First-principles data

formula & space group & case & functional & remark & result \\
\hline
LiNbO3-type ZnGeO3 & R3c & Al on Zn's site & r2SCAN with HSE06 band edges & further charges may be stable & charge-state transition level (1+/0) referenced to the VBM 3.67 eV; donor ionization energy (1+/0) 0.01 eV \\
AgIr₃Sb₄Sr₂ & P4̄m2 & - & r²SCAN & - & NN Ir–Sb separation 2.61 angstrom; NN Ag–Sb separation 2.74 angstrom; NN Sr–Sb separation 3.51 angstrom \\
Si2CN4 & Aea2 & +0.5% biaxial strain in the (001) plane & PBEsol & - & static dielectric constant ε0 6.6 \\
Aurivillius-phase Bi₂O₉W₂ & Pbcn & vacant Bi site, defect formation energy minimized over growth conditions & r2SCAN with HSE06 band edges & further charges may be stable & energy of formation for net charge +2 with the electron chemical potential at the VBM 2.07 eV; energy of formation for net charge +1 with the electron chemical potential at the VBM 2.97 eV; energy of formation for net charge 0 with the electron chemical potential at the VBM 4.70 eV; energy of formation for net charge -1 with the electron chemical potential at the VBM 6.25 eV; energy of formation for net charge -3 with the electron chemical potential at the VBM 8.13 eV \\
H₆RhY & R3̄m & - & SevenNet-0 (machine-learned potential) & - & softest optical mode frequency at q = 0 (negative if unstable) -79.95 cm^-1 \\
Ag₄S₅Ti & I4 & - & r2SCAN shifted to the HSE06 gap & - & calculated optical absorption onset relative to Eg 0.17 eV; E_onset (direct absorption, α = 10/μm) 0.77 eV; α at 589 nm (direct transitions only) 29 per μm; limiting efficiency of a 0.5-micrometre-thick solar cell based on the direct absorption spectrum 9.6 % \\
tetragonal Sr₃SiO₅(101) covered by hexagonal SrIn₂P₂(0001) & - & - & r2SCAN+rVV10 & - & work of interfacial separation 1.55 J/m^2; shortest film–substrate distance 2.03 angstrom; interface dipole 1.61 eV \\
Ba3Mg2Bi4 & C2/m & - & r2SCAN+rVV10 & - & solar absorptance αs (opaque) 64 %; daylight transmittance of a 10 nm film 33 %; energy width ΔE of the hyperbolic window 0.15 eV; average interband ε₂ between 800 and 2500 nm 1.8 \\